Calculations on PbPd₇Sb₂ [Fmmm] with LDA yield a cell volume of 697.6 Å³, a number of atoms in the cell of 40 and a volume per atom of 17.44 Å³.

With r2SCAN+U, we obtain for K₂NiO₂ [I4/mmm] a cell volume (10 atoms) of 196.7 Å³.

Calculations on Cr₄Fe₈Sc [I4/mmm] with PBEsol yield a cell volume of 296.1 Å³ and a number of atoms in the cell of 26.

Calculations on CdHg3Te4 [P-43m] with PBEsol yield a cell volume (8 atoms) of 275.0 Å³.